- orthorhombic beryllium silicon nitride: r2SCAN, at 300 K with vibrations unit cell volume (16 atoms) 134.9 Å³
- Ni4GeSi3 (R3, No. 146): PET-OMat-S (machine-learned potential) volume of the conventional unit cell (hexagonal axes, 24 atoms) 284.9 Å³
- germanium oxide (I4_1/amd, No. 141): LDA unit-cell volume 121.5 Å³, number of formula units Z 4
- Hf2NbGe (P4/mmm): PBEsol unit cell volume 73.77 Å³, number of atoms in the cell 4
- ScZrCu2 (Pm, No. 6): PBE cell volume 71.02 Å³, number of formula units Z 1
- cubic Laves phase lanthanum dialuminide (Fd-3m, No. 227): PBE conventional cell volume 541.2 Å³, number of formula units Z 8
- K5LiAs2 (R-3m, No. 166): HSE06 cell volume V (hexagonal axes) 786.2 Å³, number of formula units Z 3
- Sc3ZrC2NHF (R3m, No. 160): r2SCAN unit cell volume (hexagonal axes) 319.7 Å³, number of formula units Z 3, volume per atom 11.84 Å³
- SrAu4S3 (C2/m, No. 12): r2SCAN volume of the unit cell 804.8 Å³, number of atoms in the cell 32
- Sn2Cd3S3Se2 (Imm2): PBEsol unit-cell volume 587.3 Å³, number of formula units Z 2
- CoWP (Pnma, No. 62): PET-OMat-S (machine-learned potential) unit cell volume 146.7 Å³, number of formula units Z 4
- Lu3Cu4Sn4 (C2/m, No. 12): r2SCAN cell volume V (Z = 2) 434.9 Å³
- Ge3Sn2C3 (P3m1, No. 156): rev-vdW-DF2 unit-cell volume (8 atoms) 131.1 Å³
- CuSn2As3 (Cc, No. 9): r2SCAN unit-cell volume 613.5 Å³, number of formula units Z 4
- MgCdO2 (R-3m, No. 166): PET-MAD-S 1.6+D3(BJ) (machine-learned potential) unit cell volume (hexagonal axes) 132.2 Å³, number of atoms in the cell 12, volume per atom 11.01 Å³
- ZnGaAsS (R3m, No. 160): r2SCAN unit cell volume (hexagonal axes, 12 atoms) 255.2 Å³, volume per atom 21.27 Å³
- FeIr4In3 (P4/mmm): PBEsol volume of the conventional unit cell 125.8 Å³, number of atoms in the cell 8
- SrAu2Zn (R-3m, No. 166): HSE06 unit-cell volume (hexagonal axes) 287.6 Å³, number of formula units Z 3, volume per atom 23.97 Å³
- Zn8Se7S (F-43m, No. 216): r2SCAN cell volume V 1429 Å³, number of formula units Z 4
- Ba8Ti3Nb4O24 (P3m1, No. 156): HSE06 cell volume (Z = 1) 546.0 Å³
- SrCaO2 (R-3m): r2SCAN cell volume V (hexagonal axes) 185.2 Å³, number of formula units Z 3
- NbBC (P-6m2, No. 187): PET-OMAD-S (machine-learned potential) volume of the unit cell 108.9 Å³, number of formula units Z 4, volume per atom 9.076 Å³
- Y2ZrCu6 (P6/mmm, No. 191): r2SCAN unit cell volume (9 atoms) 154.3 Å³, volume per atom 17.15 Å³
- LiTlC (F-43m, No. 216): PET-OMat-S+D3(BJ) (machine-learned potential) volume of the conventional unit cell (12 atoms) 167.5 Å³, volume per atom 13.96 Å³